Calculated properties

1. Co (0001)/Sn-terminated CaSnO3 (010) (orthorhombic perovskite type) stack: r²SCAN+rVV10 with HSE06 band edges electron barrier 1.23 eV
2. AlInN2 (010) [wurtzite (10-10)] contacted by Mo (100): r²SCAN+rVV10 with HSE06 band edges (remark: this method failed a lab check: a barrier's change between two metals on one substrate) electron barrier 0.63 eV, hole barrier 1.89 eV